Compound  Space group  Theory  Onset of direct absorption at 1 per μm [eV]  Calculated onset above band gap [eV]  Onset of direct absorption at 10 per μm [eV]  Direct absorption at 589 nm [per μm]  Efficiency of an ideal solar cell 0.5 μm thick by direct absorption [%]
triclinic C6H20CuNiO16  #2  r2SCAN+U+rVV10 shifted to the HSE06 gap  5.89  1.32  5.96  0.00  0.0
trigonal Rb3KCd2H8  #164  r2SCAN shifted to the HSE06 gap  5.09  0.32  5.26  0.00  0.0
monoclinic Cm(HF)(BF4)2F  #11  r2SCAN shifted to the HSE06 gap  7.95  0.03  8.16  0.00  0.0
triclinic C10H18Cu3N4O16P4  #2  r2SCAN+rVV10 shifted to the HSE06 gap  3.82  0.09  3.87  0.00  0.2